Simulation summary

Ba2LaAg2 in P4/mmm | DFT-r2SCAN (remark: the magnetic order is undecided) | net magnetization 0.06 μB/atom
BaVRuH6 in Cc | r²SCANh | net magnetization 0.00 μB/atom